First-principles data

Formula, Space group, Method, Plasma frequency of the conduction electrons [eV]
tetragonal Al3BaSi, #107, "r2SCAN, from the optical spectrum", 4.29